Computed values

MnCu₄Au₅ [P4/mmm] was studied in r2SCAN meta-GGA, where its volume scaling exponent of the magnetic moment equals 0.29 and its K equals 146 GPa. Within r2SCAN meta-GGA, CrSnS₂ [R-3m] is found to have a magnitude of the Cr spin magnetic moment with spin-orbit coupling of 2.66 μB. Mo on BP(110) was studied in r2SCAN meta-GGA, where its interfacial energy per unit area (γ_int) equals 1.83 J m⁻². PtAl₄Si [P4/mmm] was studied in PET-OMat-S (machine-learned potential), where its enthalpy of formation equals -0.48 eV atom⁻¹.